Al₄NP₃ (Amm2)
functional: GFN1-xTB (tight binding)
volume of the unit cell (Z = 2): 309.8 Å³
volume per atom: 19.36 Å³

SnGe₇ (P3m1)
functional: GFN1-xTB (tight binding)
unit cell volume: 201.7 Å³
number of formula units Z: 1

ZnPbAsSb (Cc)
functional: PBEsol
cell volume V: 467.0 Å³
number of formula units Z: 4

BeAg₂SnTeS₃ (P1)
functional: BEEF-vdW
unit-cell volume: 194.6 Å³
number of formula units Z: 1

ZrGe (zirconium monogermanide) (Cmcm)
functional: r2SCAN
unit cell volume (8 atoms): 150.1 Å³

CeTh₅S₆ (C2/m)
functional: r2SCAN
unit-cell volume (24 atoms): 564.2 Å³

Zn₈SeTe₇ (P-4m2)
functional: PBEsol
unit-cell volume: 434.8 Å³
number of formula units Z: 1

YRhO3 (Pnma)
functional: r2SCAN+rVV10
unit cell volume (20 atoms): 226.0 Å³

Cu₃In₂Bi (Amm2)
functional: SevenNet-0 (machine-learned potential)
unit cell volume: 243.7 Å³
number of formula units Z: 2
volume per atom: 20.31 Å³

Pt₂Si (diplatinum silicide) (P-62m)
functional: WC
unit cell volume: 130.7 Å³
number of atoms in the cell: 9

LuOF (lutetium oxide fluoride) (R-3m)
functional: SevenNet-l3i5 (machine-learned potential)
volume of the unit cell (hexagonal axes, Z = 6): 223.1 Å³
volume per atom: 12.40 Å³

ZrPtSi₂ (Cmcm)
functional: HSEsol
cell volume (16 atoms): 255.9 Å³
volume per atom: 15.99 Å³

CdIn₂Se₂Te₂ (C2)
functional: PBEsol
volume of the unit cell (Z = 2): 440.5 Å³
volume per atom: 31.46 Å³

LuNi₂Ge₂ (Fmmm)
functional: r2SCAN
unit cell volume (Z = 4): 308.3 Å³

stumpflite (PtSb)
functional: PBE
unit-cell volume: 85.67 Å³
number of formula units Z: 2

4H-germanium (P6₃/mmc)
functional: PBE
volume of the conventional unit cell (8 atoms): 191.6 Å³
volume per atom: 23.95 Å³

RbHg₂ (Fd-3m)
functional: r2SCAN
unit-cell volume: 781.9 Å³
number of atoms in the cell: 24
volume per atom: 32.58 Å³

YNb (Cm)
functional: PBEsol
unit cell volume: 281.4 Å³
number of formula units Z: 6

Sr7AgZr8(BO3)16 (P-1)
functional: r2SCAN0
cell volume: 953.6 Å³
number of atoms in the cell: 80

bixbyite gadolinium(III) oxide
functional: revPBE+D3
cell volume V: 1254 Å³
number of formula units Z: 16

Ba₂Ag₃US₆ (C2/m)
functional: r2SCAN+rVV10
cell volume: 578.9 Å³
number of formula units Z: 2

Pb₃Hf₂TiO₉ (Cm)
functional: PBE
unit cell volume (Z = 2): 419.6 Å³
volume per atom: 13.99 Å³

MnNi₃Te₂Se₂ (Cmm2)
functional: PBEsol
unit cell volume: 318.5 Å³
number of atoms in the cell: 16

HfZr7C4O (R3m)
functional: r2SCAN
volume of the conventional unit cell (hexagonal axes, Z = 3): 610.2 Å³

Au3In2Sn (C2/m)
functional: PBE
remark: doubtful: it relaxed to a cell whose proportions differ from the given one's by over 8%
volume of the unit cell: 265.1 Å³
number of formula units Z: 2

WCo₄Ga₃ (P4/mmm)
functional: HSE06
volume of the conventional unit cell (8 atoms): 93.41 Å³
volume per atom: 11.68 Å³

Cs₃As (tricesium arsenide) (Cmcm)
functional: r2SCAN
volume of the conventional unit cell: 702.9 Å³
number of formula units Z: 4

α-elemental chromium
functional: r2SCAN
remark: doubtful
volume of the conventional unit cell (2 atoms): 22.40 Å³

CaZrPt₂Ga₂ (P-3m1)
functional: r2SCAN
volume of the conventional unit cell: 117.0 Å³
number of atoms in the cell: 6

YVSeS3 (P-1)
functional: r2SCAN+rVV10
unit cell volume (Z = 2): 302.2 Å³

Sr3Mg4Si4 (I4/mmm)
functional: r2SCAN
unit cell volume (22 atoms): 535.3 Å³

Co3Ni8 (C2/m)
functional: PBEsol
cell volume: 228.6 Å³
number of formula units Z: 2